First-principles data

| Formula | Space group | Method | Result |
|---|---|---|---|
| monoclinic RbKP₂F₈ | C2, No. 5 | DFT (PBEsol) | shear modulus (Hill average) 4.58 GPa; Young's modulus (Hill average) 12.41 GPa; Poisson's ratio (Hill average) 0.356; longitudinal speed of sound in a polycrystal 2.775 km/s; transverse speed of sound in a polycrystal 1.312 km/s |
| orthorhombic Ga₂BAs₂Sb | Imm2, No. 44 | PET-OMat-S+D3(BJ) (machine-learned potential) | shear modulus (Hill average) 45.22 GPa; Young's modulus (Hill average) 113.1 GPa; Poisson's ratio (Hill average) 0.251; Vickers hardness (empirical estimate) 6.828 GPa; longitudinal speed of sound in a polycrystal 4.954 km/s; transverse speed of sound in a polycrystal 2.857 km/s |